* PtPd3Sb2 [Cmc21, No. 36]: r2SCAN total DOS at the Fermi energy calculated with SOC 0.23 per eV per atom
* Al3AuMg [I4mm, No. 107]: r2SCAN total DOS at the Fermi energy calculated with SOC 0.22 per eV per atom
* BaSrSn2 [Amm2]: r2SCAN total DOS at the Fermi energy calculated with SOC 0.30 per eV per atom
* Au2Ag6Pd [C2/m, No. 12]: r2SCAN total DOS at the Fermi energy calculated with SOC 0.27 per eV per atom
* TlInBi [P-6m2]: r2SCAN+rVV10 total DOS at the Fermi energy calculated with SOC 0.44 per eV per atom
* La2RhPt3Zn4 [P-4m2]: r2SCAN total DOS at the Fermi energy calculated with SOC 0.46 per eV per atom, E_coh (SOC) 4.24 eV atom⁻¹
* SnGa2In [Pmmn, No. 59]: r2SCAN total DOS at the Fermi energy calculated with SOC 0.44 per eV per atom
* Pt6NbLi [P4/mmm, No. 123]: r2SCAN total DOS at the Fermi energy calculated with SOC 0.65 per eV per atom, E_coh (SOC) 5.46 eV atom⁻¹
* IrNiFe4Si2 [P-4m2, No. 115]: r2SCAN total DOS at the Fermi energy calculated with SOC 0.36 per eV per atom, E_coh (SOC) 5.16 eV atom⁻¹
* Ga2ZnPt2Sr [P-3m1, No. 164]: r2SCAN total DOS at the Fermi energy calculated with SOC 0.39 per eV per atom
* AuPd3Fe [C2/c, No. 15]: r2SCAN total DOS at the Fermi energy calculated with SOC 0.59 per eV per atom
* Ti10VSb5 [I422]: r2SCAN total DOS at the Fermi energy calculated with SOC 0.80 per eV per atom
* Pt14PdGe [Cmmm, No. 65]: r2SCAN total DOS at the Fermi energy calculated with SOC 1.00 per eV per atom
* SnPt4La2Sb3 [P-4m2, No. 115]: r2SCAN total DOS at the Fermi energy calculated with SOC 0.43 per eV per atom
* Mn3Nb2Hf [P4/mmm, No. 123]: r2SCAN total DOS at the Fermi energy calculated with SOC 0.63 per eV per atom, E_coh (SOC) 4.73 eV atom⁻¹
* Au3Cu2Pd3 [Immm, No. 71]: r2SCAN total DOS at the Fermi energy calculated with SOC 0.28 per eV per atom
* AuRh2Ge4 [R-3m, No. 166]: r2SCAN total DOS at the Fermi energy calculated with SOC 0.41 per eV per atom
* PaNiNaTe3 [P21/m, No. 11]: r2SCAN+rVV10 total DOS at the Fermi energy calculated with SOC 0.50 per eV per atom
* PtIrLa3 [C2/m, No. 12]: r2SCAN total DOS at the Fermi energy calculated with SOC 0.69 per eV per atom, E_coh (SOC) 5.48 eV atom⁻¹
* SnAlPd2Sr [P4/nmm, No. 129]: r2SCAN total DOS at the Fermi energy calculated with SOC 0.57 per eV per atom
* Y3CBi [P4/mbm, No. 127]: r2SCAN total DOS at the Fermi energy calculated with SOC 0.61 per eV per atom
* Sn3Pt4ZrSr2 [P-4m2, No. 115]: r2SCAN total DOS at the Fermi energy calculated with SOC 0.52 per eV per atom
* IrMoSi [Pnma, No. 62]: r2SCAN total DOS at the Fermi energy calculated with SOC 0.29 per eV per atom
* In6HfLa [P4/mmm, No. 123]: r2SCAN total DOS at the Fermi energy calculated with SOC 0.39 per eV per atom
* SnSbTe3 [P21/m, No. 11]: r2SCAN+rVV10 total DOS at the Fermi energy calculated with SOC 0.48 per eV per atom
* BiPd3Sb2 [Cmcm, No. 63]: r2SCAN total DOS at the Fermi energy calculated with SOC 0.45 per eV per atom
* LaCoSb2 [P4/nmm]: r2SCAN total DOS at the Fermi energy calculated with SOC 0.41 per eV per atom
* Pd3Au3InAl2 [P-62m]: r2SCAN total DOS at the Fermi energy calculated with SOC 0.22 per eV per atom
* Ga3AgHf2 [Cm, No. 8]: r2SCAN total DOS at the Fermi energy calculated with SOC 0.35 per eV per atom
* GaIrRuSi [F-43m, No. 216]: r2SCAN total DOS at the Fermi energy calculated with SOC 0.14 per eV per atom
* Zn15Pt2Y2 [R-3m, No. 166]: r2SCAN total DOS at the Fermi energy calculated with SOC 0.37 per eV per atom, E_coh (SOC) 2.52 eV atom⁻¹
* Pt3PdSrB [P6/mmm, No. 191]: r2SCAN total DOS at the Fermi energy calculated with SOC 0.37 per eV per atom